[r2SCAN] PtPdFe2 [P4/mmm, no. 123], (100)-oriented surface: surface energy = 2.13 J/m²
[r2SCAN] RuMnScH6 [F-43m, no. 216]: magnetisation = 0.65 T, spin polarisation at Fermi level = -88 %
[r2SCAN] Ir3FeSm2 [R-3m, no. 166], (01-15)-oriented surface: work function = 3.55 eV
[r2SCAN] Ni6Mg5Si [Immm, no. 71]: mean Bader charge (Mg) = 1.56 e, mean Bader charge (Ni) = -1.32 e, mean Bader charge (Si) = 0.11 e
[HSE06 with spin-orbit coupling where it matters, at 300 K] SnBeAg2S4 [I-42m, no. 121]: density-of-states mass of the holes in HSE06 = 1.75 mₑ
[SevenNet-0 (machine-learned potential)] Sc5Y3O4 [C2, no. 5] (remark: without LO-TO splitting): highest zone-center phonon frequency = 400 cm⁻¹
[r2SCAN] Y3In [P63/mmc]: field gradient Vzz (Y) = 0.90 ×10²¹ V/m², field gradient's asymmetry (Y) = 0.62, field gradient Vzz (In) = 0.87 ×10²¹ V/m², field gradient's asymmetry (In) = 0.00, quadrupole coupling size (In) = 16.3 MHz, highest NQR line (In) = 2.71 MHz
[HSE06] CdMg2O3 [C2/c, no. 15]: calculated smallest direct gap = 3.358 eV
[r2SCAN] Y6RhCu5 [Cmmm]: resistivity times mean free path along worst axis = 14.6 ×10⁻¹⁶ Ω m²
[vdW-DF2] MoMnO4 [P4/nbm, no. 125] (remark: not the ground state): largest spin moment on one atom = 4.462 μB
[r2SCAN] GaCuPtTi [F-43m, no. 216]: mean Bader basin volume (Ti) = 9.5 Å³, mean Bader basin volume (Pt) = 21.7 Å³, mean Bader basin volume (Cu) = 13.0 Å³, mean Bader basin volume (Ga) = 12.9 Å³
[r2SCAN] EuGa2O7B2 [C2, no. 5]: plasma frequency = 0.47 eV, rms Fermi velocity = 1.27 ×10⁵ m/s, resistivity times mean free path = 584 ×10⁻¹⁶ Ω m², lowest plasma frequency = 0.46 eV, highest plasma frequency = 0.48 eV, resistivity times mean free path along best axis = 570 ×10⁻¹⁶ Ω m²
[r2SCAN] Cs2LiYB6H24 [Fm-3, no. 202]: mean on site force constant (Cs) = 16 N/m, mean on site force constant (Li) = 8 N/m, mean on site force constant (Y) = 181 N/m, mean on site force constant (B) = 497 N/m, mean on site force constant (H) = 142 N/m
[r²SCAN+rVV10] PbSiH2F8 [C2/m]: quadrupole coupling size (H) = 0.125 MHz, highest NQR line (H) = 0.095 MHz
[r²SCAN+rVV10] Sr2MgCl6 [P21/c]: hole mass (along [10−1]) = 1.3 m_e, hole mass (along b) = 4.5 m_e, hole mass (at 20° from the normal to the bc plane) = 5.2 m_e
[r2SCAN] NaBa2AgBr6 [R3], at 2 GPa: lowest optical phonon at the zone centre (negative if imaginary) = 14.78 cm⁻¹, mean electronic relative permittivity = 3.510, long-wavelength refractive index (mean over directions) = 1.874, birefringence (extraordinary less ordinary index) = -0.049